Formula & Symmetry & Theory & Result \\
\hline
In$_{2}$SbP$_{2}$F$_{12}$Cl$_{3}$ & P1 & r2SCAN+rVV10 & G 4 GPa; Young's modulus E 11 GPa \\
Rb7EuFe6O2(PO4)8 & P-1 & r2SCAN+U & G 24.2 GPa; Young's modulus E 62.6 GPa; Poisson's coefficient ν 0.29; calculated density 3.76 g cm⁻³; inverse volume compressibility 50.0 GPa; A^U 1.2 \\
filled skutterudite Ru$_{4}$SrP$_{12}$ & - & r2SCAN & G 101 GPa; Young's modulus E 253 GPa; Poisson's coefficient ν 0.25; calculated density 5.42 g cm⁻³; inverse volume compressibility 166 GPa; A^U 0.04 \\
Sr$_{2}$LaInTe$_{4}$ (strontium lanthanum indium telluride) & P2/m & r2SCAN+rVV10 & G 20.3 GPa; Young's modulus E 51.4 GPa; Poisson's coefficient ν 0.26; calculated density 5.34 g cm⁻³; inverse volume compressibility 36.3 GPa; A^U 2.1 \\
CrNiRh2 & P4/mmm & r2SCAN & G 124 GPa; Young's modulus E 310 GPa; Poisson's coefficient ν 0.25; calculated density 10.2 g cm⁻³; inverse volume compressibility 203 GPa; A^U 0.49 \\
GaAlO3 & Pna21 & r2SCAN & G 91.4 GPa; Young's modulus E 240 GPa; Poisson's coefficient ν 0.31; calculated density 5.00 g cm⁻³; inverse volume compressibility 209 GPa; A^U 0.18 \\
Mg$_{3}$PdAl$_{3}$Ge$_{2}$ (magnesium palladium aluminum germanide) & P$\bar{6}$2m & r2SCAN & G 46.1 GPa; Young's modulus E 117 GPa; Poisson's coefficient ν 0.27; calculated density 4.27 g cm⁻³; inverse volume compressibility 84.1 GPa; A^U 0.01 \\
ullmannite-type PdSbS & P213 & r2SCAN+rVV10 & G 38 GPa; Young's modulus E 102 GPa \\
La2Rh4Ge3Si & P-4m2 & r2SCAN & G 49.0 GPa; Young's modulus E 132 GPa; Poisson's coefficient ν 0.35; calculated density 8.46 g cm⁻³; inverse volume compressibility 142 GPa; A^U 0.14 \\
intermetallic Mg$_{4}$RhPd & P4/nbm & r2SCAN & G 32 GPa; Young's modulus E 83 GPa \\
Ba$_{2}$Bi$_{2}$O$_{5}$ (barium bismuth oxide) & P2$_{1}$/c & r2SCAN & G 25 GPa; Young's modulus E 64 GPa \\
MgAgZn & Imma & r2SCAN & G 47.3 GPa; Young's modulus E 119 GPa; Poisson's coefficient ν 0.26; calculated density 6.29 g cm⁻³; inverse volume compressibility 81.9 GPa; A^U 0.15 \\
Ta$_{2}$La$_{3}$LiO$_{8}$F$_{4}$ & I4$_{1}$/a & r2SCAN & G 30 GPa; Young's modulus E 82 GPa \\
Zr2Co2In & Cmmm & r2SCAN & G 55.7 GPa; Young's modulus E 144 GPa; Poisson's coefficient ν 0.29; calculated density 7.78 g cm⁻³; inverse volume compressibility 115 GPa; A^U 0.85 \\
TaMgLaSrO$_{6}$ & Pc & r2SCAN & G 83 GPa; Young's modulus E 210 GPa \\
Sr$_{2}$BeP$_{2}$ (strontium beryllium phosphide) & Cmc2$_{1}$ & r2SCAN & G 30.0 GPa; Young's modulus E 74.5 GPa; Poisson's coefficient ν 0.24; calculated density 3.30 g cm⁻³; inverse volume compressibility 47.1 GPa; A^U 0.99 \\
intermetallic Ni$_{9}$In$_{2}$Ga & P4/mmm & r2SCAN & G 79.1 GPa; Young's modulus E 207 GPa; Poisson's coefficient ν 0.31; calculated density 9.44 g cm⁻³; inverse volume compressibility 181 GPa; A^U 1.1 \\
BaAu$_{6}$Si (barium gold silicide) & R$\bar{3}$m & r2SCAN & G 17.4 GPa; Young's modulus E 49.2 GPa; Poisson's coefficient ν 0.41; calculated density 12.6 g cm⁻³; inverse volume compressibility 89.7 GPa; A^U 2.5 \\
Nd$_{5}$As$_{2}$O$_{10}$Cl & C2/m & r2SCAN & G 40.7 GPa; Young's modulus E 108 GPa; Poisson's coefficient ν 0.32; calculated density 6.15 g cm⁻³; inverse volume compressibility 95.0 GPa; A^U 1.6 \\
LaBiO$_{3}$ (lanthanum bismuth oxide) & R3c & r2SCAN & G 18 GPa; Young's modulus E 48 GPa \\
TaHfCAs & P$\bar{3}$m1 & r2SCAN & G 139 GPa; Young's modulus E 341 GPa; Poisson's coefficient ν 0.22; calculated density 12.4 g cm⁻³; inverse volume compressibility 206 GPa; A^U 0.25 \\
Co$_{3}$Se$_{4}$ (tricobalt tetraselenide) & C2/m & r2SCAN & G 50 GPa; Young's modulus E 125 GPa \\
AuNbS$_{3}$ (gold niobium sulfide) & P2$_{1}$/m & r2SCAN+rVV10 & G 18.3 GPa; Young's modulus E 49.1 GPa; Poisson's coefficient ν 0.34; calculated density 6.06 g cm⁻³; inverse volume compressibility 39.4 GPa; A^U 11 \\
Lu2Co2Cl & P63/mmc & r2SCAN & G 10 GPa; Young's modulus E 27 GPa \\